Calculated properties

orthorhombic Y₂NiRuGa₄ (Amm2, no. 38), Mössbauer hyperfine parameters of 99Ru
functional: r2SCAN meta-GGA
Ru isomer shift relative to Ru metal: -0.26 mm/s
Ru quadrupole coupling constant: 0.21 mm/s
V_zz at the Ru nucleus: 2.76 ×10²¹ V/m²
η_Q(Ru): 0.70

P63/mmc Sr(10-10) on Fm-3m LaSe(100)
functional: r2SCAN+rVV10
work of separation: 0.730 J/m2
shortest nearest-neighbour distance across the interface: 3.04 Å
Φ(Sr) − Φ(LaSe): 0.332 eV